Calculated properties

V2O3F (#63) by r2SCAN+U => cell volume 506.9 Å³, number of atoms in the cell 48, volume per atom 10.56 Å³
RbKNaTaSe4 (#82) by r²SCAN => volume of the unit cell (Z = 2) 551.5 Å³
Ta2V4O9 (#165) by r2SCANh => volume of the unit cell 328.8 Å³, number of atoms in the cell 30, volume per atom 10.96 Å³
Nb5Pt4Cu (#123) by r²SCAN => cell volume 159.0 Å³, number of formula units Z 1
CaGaF5 (#71) by MACE-MPA-0 (machine-learned potential) => cell volume V (Z = 2) 209.9 Å³
InGaPSb (#156) by r2SCAN+D3(BJ) => unit cell volume 107.2 Å³, number of formula units Z 1
WReSe4 (#187) by PBE+D3(BJ) => conventional cell volume (Z = 1) 117.0 Å³, volume per atom 19.50 Å³
LuPO4 (P4/nbm) by r2SCAN+D3(BJ) => cell volume V 123.8 Å³, number of formula units Z 2